vdW-DF-C09 gives BaPdSn (P63/mmc) a cell volume (Z = 2) of 176.4 Å³ and a volume per atom of 29.40 Å³.
r²SCAN+rVV10 gives RbAu2NbS4 (I222) a cell volume of 420.8 Å³ and a number of formula units Z of 2.